Computed values

[PET-OMAD-S (machine-learned potential)] ordered Hf0.5Zr0.5S2 (No. 115): unit cell volume (6 atoms) = 119.6 Å³, volume per atom = 19.93 Å³
[r²SCAN] Hf2BN (No. 166): unit cell volume (hexagonal axes, Z = 6) = 297.4 Å³
[GGA-PBEsol] InYCs2I6 (No. 123): unit cell volume = 474.2 Å³, number of atoms in the cell = 10, volume per atom = 47.42 Å³
[r²SCAN] CuMoTi6 (No. 65): unit cell volume (Z = 2) = 257.8 Å³
[GGA-PBEsol] TiCaO3 (No. 99) (remark: doubtful: it relaxed to a cell whose proportions differ from the given one's by over 8%): unit cell volume (Z = 1) = 58.31 Å³
[r²SCAN] CuNb (No. 59): unit cell volume (Z = 2) = 60.48 Å³, volume per atom = 15.12 Å³
[r²SCAN] RbSbOF4 (No. 74): unit cell volume (Z = 4) = 483.6 Å³
[GGA-PBEsol] ordered Mg0.5Zn0.5GeAs2 (No. 7): unit cell volume (16 atoms) = 376.1 Å³
[GGA-PBEsol] FeHgC4N4S4 (No. 82): unit cell volume (Z = 2) = 570.7 Å³
[r²SCAN] SrRh2B2 (Fddd): unit cell volume (40 atoms) = 603.2 Å³
[LDA] SnMgKRbTe4 (No. 23): unit cell volume = 519.2 Å³, number of formula units Z = 2, volume per atom = 32.45 Å³
[LDA] InIrOsTi (No. 216): unit cell volume = 240.7 Å³, number of formula units Z = 4
[MACE-MPA-0 (machine-learned potential)] BeK2GeCl6 (No. 146) (remark: doubtful: it relaxed to a cell whose proportions differ from the given one's by over 8%): unit cell volume (hexagonal axes) = 1016 Å³, number of atoms in the cell = 30, volume per atom = 33.85 Å³
[GGA-PBE] V3TiHf2 (No. 194): unit cell volume = 202.6 Å³, number of formula units Z = 2, volume per atom = 16.88 Å³
[GGA-PBEsol] Ag2HgI4 (I-42m): unit cell volume (14 atoms) = 505.2 Å³
[GGA-PBEsol] ordered Si0.5Sn0.5 (No. 187): unit cell volume = 107.4 Å³, number of atoms in the cell = 4
[r²SCAN+D3(BJ)-ATM] HgPt4 (No. 166): unit cell volume (hexagonal axes, 15 atoms) = 241.1 Å³, volume per atom = 16.08 Å³
[r²SCAN] Co3MnSc2 (No. 164): unit cell volume = 84.05 Å³, number of formula units Z = 1, volume per atom = 14.01 Å³
[SOGGA] Hf4SeS (No. 187): unit cell volume = 116.0 Å³, number of formula units Z = 1
[r²SCAN] Ir4Mn3 (No. 65): unit cell volume = 383.6 Å³, number of atoms in the cell = 28, volume per atom = 13.70 Å³
[EAM (force field)] B11 TiAg (P4/nmm): unit cell volume = 70.80 Å³, number of atoms in the cell = 4
[GGA-PBEsol] Pb6SeTe5 (No. 12): unit cell volume = 782.0 Å³, number of atoms in the cell = 24
[r²SCAN+rVV10] MoSi7Se8S7Cl (P1): unit cell volume = 601.2 Å³, number of formula units Z = 1, volume per atom = 25.05 Å³
[r²SCAN] Al (Fm-3m): unit cell volume = 63.70 Å³, number of atoms in the cell = 4
[r²SCAN+rVV10] UCe2Ca3As6 (No. 12): unit cell volume = 629.5 Å³, number of atoms in the cell = 24
[GGA-PBE] PtTi3B4 (No. 187): unit cell volume (8 atoms) = 84.16 Å³
[r²SCAN+rVV10] HgCs2I2F2 (No. 139): unit cell volume (14 atoms) = 440.9 Å³
[GGA-PBEsol] L12 Pt3Sn (Pm-3m): unit cell volume = 64.30 Å³, number of formula units Z = 1
[GGA-PBEsol] SrPd2Ge2 (I4/mmm): unit cell volume = 194.7 Å³, number of atoms in the cell = 10
[PET-OMat-S (machine-learned potential)] ordered In0.5Ga0.5Se (No. 123): unit cell volume (4 atoms) = 95.61 Å³, volume per atom = 23.90 Å³
[GGA-PBEsol] Cu2NiCo3 (No. 6): unit cell volume (6 atoms) = 64.43 Å³, volume per atom = 10.74 Å³
[r²SCAN] Li2Hg3 (I213): unit cell volume (20 atoms) = 428.8 Å³